{"formula": "MnRh2Te4", "sg": "Fd-3m, cubic", "xc": "r2SCAN+rVV10 shifted to the HSE06 gap", "RI (long-wavelength limit)": 4.11, "high-frequency dielectric constant": 16.9, "refractive index at a wavelength of 589 nm": 4.77, "direct absorption onset at α = 1 μm⁻¹ [eV]": 1.18, "computed blueshift of the absorption onset from the bandgap [eV]": 0.49, "direct absorption onset at α = 10 μm⁻¹ [eV]": 1.28}
{"formula": "RbTlS3", "sg": "P21, monoclinic", "xc": "r2SCAN+rVV10 shifted to the HSE06 gap", "RI (long-wavelength limit)": 2.35, "high-frequency dielectric constant": 5.52, "refractive index at a wavelength of 589 nm": 2.85, "birefringence Δn at long wavelengths": 0.269, "Δn at 589 nm": 0.523, "direct absorption onset at α = 1 μm⁻¹ [eV]": 1.94}